Computed values

Q: What does r2SCAN+rVV10 give for NaSbI₄ (C2/m, monoclinic)?
A: The calculated direct band gap is 1.81 eV.

Q: What does r2SCAN with HSE06 band edges give for Co incorporated on the Zr sublattice in baddeleyite (ZrO₂) (at the chemical potential limit most favorable to the defect)?
A: The defect formation energy ΔH_D,q (q = 0, E_F = E_V) is 2.78 eV, the defect formation energy ΔH_D,q (q = -1, E_F = E_V) is 4.18 eV and the defect formation energy ΔH_D,q (q = -2, E_F = E_V) is 6.55 eV.

Task: estimate the r2SCAN with HSE06 band edges result for Y incorporated on the Ca sublattice in CaO (at the chemical potential limit most favorable to the defect) (remark: further charges may be stable).
Answer: defect formation energy ΔH_D,q (q = +1, E_F = E_V) -4.43 eV and defect formation energy ΔH_D,q (q = 0, E_F = E_V) 0.85 eV

Task: estimate the r2SCAN meta-GGA result for Zn incorporated on the Cu sublattice in CaCu₂Si (P6₃/mmc, hexagonal) (1 in every 16 substituted).
Answer: substitution energy E_sub 0.20 eV

Task: estimate the r2SCAN meta-GGA result for Ba₅Al₅Ge (P-6m2, hexagonal).
Answer: E_form -0.38 eV atom⁻¹

Q: What does r2SCAN+rVV10 give for hexagonal AlN (10-10)/tetragonal HfO₂ (001), fit 4?
A: The interfacial work of separation is 2.49 J/m^2, the minimum distance across the interface d_min is 1.77 Å and the potential step due to the interface dipole is -0.598 eV.

Task: estimate the r2SCAN with HSE06 band edges result for F incorporated on the S sublattice in AgHg₂GaS₄ (I-42m, tetragonal) (at the chemical potential limit most favorable to the defect) (remark: further charges may be stable).
Answer: defect formation enthalpy with the Fermi energy at midgap 0.42 eV

Task: estimate the r2SCAN+D3(BJ) result for Sc₃In₃Al₂N₈ (P2/m, monoclinic).
Answer: static dielectric constant 44.8